Calculated properties

Task: estimate the r²SCAN result for Pt4GeSi3 (space group Pm).
Answer: unit cell volume (8 atoms) 123.5 Å³

Q: What does GGA-PBE give for intermetallic Tb6Co2In (space group Immm)?
A: The unit cell volume is 913.0 Å³ and the number of formula units Z is 4.

Q: What does MACE-MPA-0 (machine-learned potential) give for the silver zinc aluminum oxide AgZn2AlO4 (space group Fmm2)?
A: The unit cell volume is 406.0 Å³ and the number of atoms in the cell is 32.

Q: What does r²SCAN give for the magnesium tin sulfide MgSnS2 (space group P4/mmm)?
A: The unit cell volume (Z = 1) is 85.56 Å³.

Task: estimate the PBE+D3(BJ) result for As2Si3O9 (space group P63/m).
Answer: unit cell volume 377.7 Å³ and number of atoms in the cell 28

Task: estimate the r²SCAN result for Hg4Mg2Si3Te11 (space group P1).
Answer: unit cell volume 684.2 Å³ and number of atoms in the cell 20

Task: estimate the r²SCAN result for the iron beryllium silicide Fe5Be2Si3 (space group R-3m).
Answer: unit cell volume (hexagonal axes, Z = 3) 291.9 Å³ and volume per atom 9.730 Å³

Q: What does LAK give for W2GeSiO8 (space group C2/m)?
A: The unit cell volume is 239.1 Å³ and the number of formula units Z is 2.

Q: What does HSE give for the magnesium lanthanum tin oxide MgLa2SnO6 (space group R-3)?
A: The unit cell volume (hexagonal axes, 30 atoms) is 385.2 Å³ and the volume per atom is 12.84 Å³.

Task: estimate the HSE result for the potassium sodium ytterbium sulfide K2NaYb3S6 (space group C2/m).
Answer: unit cell volume 600.7 Å³, number of atoms in the cell 24 and volume per atom 25.03 Å³

Q: What does r²SCAN give for intermetallic La2NiIn10 (space group I4/mmm)?
A: The unit cell volume (26 atoms) is 675.2 Å³.

Q: What does GGA-PBE give for AlB2-type yttrium diboride?
A: The unit cell volume (Z = 1) is 36.38 Å³.

Task: estimate the r2SCAN+rVV10 result for CoCePN (space group P4/nmm).
Answer: unit cell volume (8 atoms) 109.0 Å³

Q: What does r²SCAN give for the lutetium tantalum aluminum carbide Lu2TaAlC2 (space group P63/mmc)?
A: The unit cell volume is 192.2 Å³, the number of atoms in the cell is 12 and the volume per atom is 16.02 Å³.

Q: What does GGA-PBEsol give for CaRu3B2 (space group P6/mmm)?
A: The unit cell volume (Z = 1) is 77.40 Å³.

Q: What does r²SCAN give for the tantalum titanium carbide TaTi5C3 (space group R3)?
A: The unit cell volume (hexagonal axes, 27 atoms) is 359.2 Å³.